r²SCAN gives La2PtSi2 (C2/m) a single-crystal elastic constant C11 of 131 GPa, a single-crystal elastic constant C12 of 52.6 GPa, a single-crystal elastic constant C13 of 57.9 GPa, a single-crystal elastic constant C22 of 149 GPa, a single-crystal elastic constant C23 of 53.7 GPa and a single-crystal elastic constant C33 of 132 GPa.

r²SCAN with HSE06 band edges gives a V(In) center in orthorhombic perovskite BiInO3 (Pna21) (in the growth that favours it most) a midgap formation energy of 0.59 eV.

r²SCAN predicts that CaSn2Sb (P4/mmm) (-1.5% biaxial strain in the (001) plane) has a lowest q = 0 optical phonon frequency ν_opt (minus sign if imaginary) of 45.43 cm^-1.

r²SCAN predicts that ScNb3Mn8 (Cm) has a single-crystal elastic constant C46 of -0.2 GPa.

revTPSS predicts that K2ScRuO6 (Amm2) (on the lattice of K2TiRuO6) has a calculated bandgap energy of 0.00 eV.

r²SCAN+rVV10 gives C9H14CdKN3O10 (P-1) a mean Bader atomic volume of potassium of 19.6 Å^3, a mean Bader atomic volume of cadmium of 16.4 Å^3, a mean Bader atomic volume of carbon of 5.9 Å^3, a mean Bader atomic volume of oxygen of 16.9 Å^3, a mean Bader atomic volume of nitrogen of 11.2 Å^3 and a mean Bader atomic volume of hydrogen of 4.1 Å^3.

r²SCAN gives LaGdO3 (Pnma) a single-crystal elastic constant C44 of 59.5 GPa, a single-crystal elastic constant C55 of 55.7 GPa and a single-crystal elastic constant C66 of 65.2 GPa.

r²SCAN gives KTl(HF2)2 (I422) a distance to the convex hull of 7 meV/atom, a cohesive energy of 3.51 eV per atom, a mass per unit volume of 4.62 g/cc and a heat of formation with spin-orbit effects included of -2.096 eV per atom.